Calculated properties

HgRhTeO6 (C2/c)
functional: r²SCAN
⟨μ_spin(Rh)⟩ including induced moments: 1 μB

FeCrO2F2 (Pmm2)
functional: r²SCAN
⟨μ_spin(Fe)⟩ including induced moments: 4.81 μB
⟨μ_spin(Cr)⟩ including induced moments: 2.92 μB

Tl2CaNiF6 (Fm-3m)
functional: r2SCAN+U
⟨μ_spin(Ni)⟩ including induced moments: 2 μB

KLiRhF6 (P312)
functional: r²SCAN
⟨μ_spin(Rh)⟩ including induced moments: 1 μB

FeV(P2O7)2 (P1)
functional: r2SCAN+U
⟨μ_spin(Fe)⟩ including induced moments: 5 μB

Na3Ca2TcO6 (C2/m)
functional: r²SCAN
⟨μ_spin(Tc)⟩ including induced moments: 2 μB

BaCoTaO5 (C2/c)
functional: r2SCAN+U
⟨μ_spin(Co)⟩ including induced moments: 4 μB

PtRhO4 (I41md)
functional: r²SCAN
⟨μ_spin(Rh)⟩ including induced moments: 0.81 μB

ScVO3 (R-3)
functional: r2SCAN+U
⟨μ_spin(V)⟩ including induced moments: 2 μB

Cu2NiSiO5 (C2/m)
functional: r2SCAN+U
⟨μ_spin(Ni)⟩ including induced moments: 2 μB

La3NiAl2O9 (P-3m1)
functional: r²SCAN
⟨μ_spin(Ni)⟩ including induced moments: 1 μB

Li4OsTcO6 (C2)
functional: r²SCAN
⟨μ_spin(Os)⟩ including induced moments: 0.89 μB
⟨μ_spin(Tc)⟩ including induced moments: 1.9 μB

KBaCrO4 (Pnma)
functional: r2SCAN+U
⟨μ_spin(Cr)⟩ including induced moments: 1 μB

YMg5 (P4/mmm)
functional: r²SCAN
⟨μ_spin(Y)⟩ including induced moments: 0.49 μB

KCrV2O7 (P2/c)
functional: r2SCAN+U
⟨μ_spin(Cr)⟩ including induced moments: 3 μB

AgFeCr2O8 (P-3m1)
functional: r2SCAN+U
⟨μ_spin(Fe)⟩ including induced moments: 5 μB